DFT-PBEsol run on LaPtGa2Al4 (P4/mmm) finished: cell volume V = 148.8 Å³, number of formula units Z = 1
DFT-PBEsol run on BaGaSi (P-6m2) finished: cell volume = 77.50 Å³, number of atoms in the cell = 3
DFT-PBEsol run on BST 50/50 (P4/mmm, #123) finished: unit cell volume (10 atoms) = 122.2 Å³
MACE-MPA-0 (machine-learned potential) run on Cu7Ni3 (C2/m, #12) finished: unit cell volume = 233.0 Å³, number of formula units Z = 2
r2SCAN+rVV10 run on Ga2MgTe2S2 (R-3m, #166) finished: unit cell volume (hexagonal axes, Z = 3) = 544.3 Å³, volume per atom = 25.92 Å³
DFT-PBEsol run on Pd4GeGa (P-6m2, #187) finished: cell volume = 86.87 Å³, number of atoms in the cell = 6
MACE-MPA-0+D3(BJ) (machine-learned potential) run on orthorhombic lanthanum orthotantalate finished: unit-cell volume (Z = 4) = 330.2 Å³, volume per atom = 13.76 Å³
DFT-PBEsol run on Al4BaO7 (P63/m, #176) finished: conventional cell volume = 277.6 Å³, number of atoms in the cell = 24
optPBE-vdW run on Mn3MoHf2 (R-3m, #166) finished: cell volume (hexagonal axes) = 275.3 Å³, number of formula units Z = 3
r2SCAN+rVV10 run on CdNiRhSc (F-43m, #216) finished: unit-cell volume = 247.5 Å³, number of formula units Z = 4
r2SCAN+rVV10 run on MgIn4Sn2Te5I4 (P3m1) finished: unit cell volume (Z = 1) = 575.8 Å³
DFT-PBEsol run on SrAcAlO4 (I4mm) finished: conventional cell volume = 183.2 Å³, number of atoms in the cell = 14
PET-OMat-S+D3(BJ) (machine-learned potential) run on C14H14N4O6 (P-1, #2) finished: unit cell volume = 335.1 Å³, number of atoms in the cell = 38, volume per atom = 8.818 Å³
r2SCAN+U run on Ca6PuO8 (Fm-3m) finished: unit-cell volume = 898.8 Å³, number of formula units Z = 4
DFT-PBE run on Ge3Sn (Cm) finished: conventional cell volume = 429.4 Å³, number of formula units Z = 4
DFT (r2SCAN) run on CuPtMn2 (I-4m2, #119) finished: unit-cell volume (8 atoms) = 110.3 Å³
rVV10 run on C12H36Cl12O6S6Tc3 (P-1, #2) finished: unit-cell volume (75 atoms) = 993.8 Å³
DFT-PBEsol run on Rh2MnS4 (Fd-3m, #227) finished: unit cell volume = 947.7 Å³, number of formula units Z = 8
vdW-DF2 run on Pt3Pd5Ru (Imm2, #44) (remark: doubtful: the cells may be in different spin or electronic states, so their differences needn't come from the stated change) finished: unit cell volume (18 atoms) = 305.4 Å³
DFT-PBEsol run on Mo2HfSi3C6 (P3m1, #156) finished: unit cell volume (12 atoms) = 143.4 Å³, volume per atom = 11.95 Å³
DFT (r2SCAN) run on LaPtGa3 (I4mm) finished: unit cell volume = 200.5 Å³, number of atoms in the cell = 10
DFT (r2SCAN) run on AlIn4Mg5 (P4/mmm, #123) finished: conventional cell volume (10 atoms) = 220.3 Å³, volume per atom = 22.03 Å³
SOGGA11 run on CoTaP (Pnma, #62) finished: conventional cell volume = 158.4 Å³, number of formula units Z = 4
MACE-MPA-0 (machine-learned potential) run on Cs2PdC2 (P-3m1) finished: volume of the unit cell (5 atoms) = 149.4 Å³
r2SCAN+rVV10 run on SnHg3Te2F6 (P-3m1, #164) finished: cell volume V (Z = 1) = 251.8 Å³
SevenNet-l3i5 (machine-learned potential) run on YBiF6 (Fm-3m, #225) finished: cell volume V (Z = 4) = 719.2 Å³
DFT-PBEsol run on BaPb3Se4 (Pm-3m) finished: unit cell volume = 241.5 Å³, number of atoms in the cell = 8
DFT (r2SCAN) run on AuNi2Ca2 (Immm, #71) finished: unit cell volume (Z = 2) = 192.2 Å³
PET-OMat-S (machine-learned potential) run on Ba2Al3Sn (Pmm2) finished: cell volume = 193.9 Å³, number of atoms in the cell = 6
DFT-PBEsol run on Zn2LaMg2 (I4/mmm, #139) finished: unit cell volume = 223.2 Å³, number of atoms in the cell = 10
DFT (r2SCAN) run on BaSrCuGe (R3m) finished: cell volume (hexagonal axes, 12 atoms) = 426.9 Å³
DFT (r2SCAN) run on Y3Ru3Al (Cmcm) finished: unit cell volume (Z = 4) = 579.0 Å³